Simulation summary

Q: What does r2SCAN+U give for cubic TlFe2O4 in Fd-3m?
A: The total spin moment is 9.16 μB/formula unit.

Q: What does r2SCAN+U give for orthorhombic KLuNiO3 in Cmcm?
A: The total spin moment is 0.00 μB/formula unit.